BEEF-vdW run on sodium ferrite (space group Ima2, orthorhombic) finished: crystal density = 3.07 g/cm^3; vs observed: NaFeO2 (phase not stated): density = 4.05 g/cm³